Computed values

GeSi$_2$ (P6$_2$22); r2SCAN meta-GGA; volume of the unit cell 145.9 Å³; number of atoms in the cell 9
Hf2TaSi2 (P4/mbm); r2SCAN meta-GGA; unit cell volume (Z = 2) 170.9 Å³
MnFe$_2$Pt$_2$Ni$_5$ (P4mm); PET-OMat-S (machine-learned potential); volume of the unit cell 123.4 Å³; number of atoms in the cell 10
MoW$_2$Sn$_6$ (C222); PET-OMAD-S (machine-learned potential); unit-cell volume (18 atoms) 343.8 Å³
BePbPSb (Cc); GGA-PBEsol; cell volume (16 atoms) 387.1 Å³; volume per atom 24.19 Å³
LaY$_4$Cd (P4/mmm); SG4; unit cell volume (Z = 1) 180.3 Å³; volume per atom 30.04 Å³
W2IrPt (I4/mmm); MACE-MPA-0 (machine-learned potential); unit cell volume (Z = 2) 121.9 Å³; volume per atom 15.24 Å³
Bi$_3$SbSe$_6$ (R3m); optB88-vdW; volume of the unit cell (hexagonal axes) 891.8 Å³; number of atoms in the cell 30
CuZn2ScSe4 (I-42m); optB86b-vdW; conventional cell volume (16 atoms) 379.1 Å³; volume per atom 23.70 Å³
NbRu$_2$Al (P4/mmm); GGA-PBEsol; cell volume V (Z = 1) 57.51 Å³
Sb$_2$O$_2$Se (Immm); PET-OMAD-S (machine-learned potential); conventional cell volume 203.9 Å³; number of atoms in the cell 10
tantalum monoarsenide (I4$_1$md); r2SCAN meta-GGA; conventional cell volume 139.1 Å³; number of formula units Z 4; volume per atom 17.39 Å³
NaBeAs (P$\bar{6}$m2); r2SCAN+rVV10; volume of the unit cell (3 atoms) 56.43 Å³
MnPt$_{15}$In$_4$ (P4/mmm); r2SCAN meta-GGA; cell volume V (Z = 1) 318.6 Å³
B$_5$PAs$_2$Sb$_2$ (Imm2); PET-OMAD-S (machine-learned potential); volume of the conventional unit cell (Z = 2) 294.8 Å³
HfRhCu2 (I4/mmm); r2SCAN meta-GGA; unit-cell volume 113.8 Å³; number of formula units Z 2
Ta2Se5 (Pmmn); HSE06+D3; unit cell volume 465.7 Å³; number of formula units Z 2; volume per atom 33.26 Å³
Pd$_3$Bi$_2$Te$_2$ (P$\bar{3}$m1); r2SCAN meta-GGA; volume of the unit cell (Z = 1) 167.7 Å³
V$_2$O$_4$F (Cm); r2SCAN+U+rVV10; unit cell volume 172.3 Å³; number of atoms in the cell 14; volume per atom 12.31 Å³
palladium monoselenide (P4$_2$/mbc); revPBE; conventional cell volume (Z = 24) 1006 Å³
CsBaSb (P6$_3$/mmc); GGA-PBEsol; unit cell volume (Z = 2) 240.7 Å³; volume per atom 40.11 Å³
rutile germanium oxide; rigid-ion Morse (force field); volume of the unit cell (6 atoms) 56.42 Å³
MgCdZnO$_3$ (P6$_3$mc); r2SCAN+rVV10; unit-cell volume (Z = 2) 157.0 Å³
alpha-zinc pyrovanadate (C2/c); r2SCAN meta-GGA; conventional cell volume 579.5 Å³; number of formula units Z 4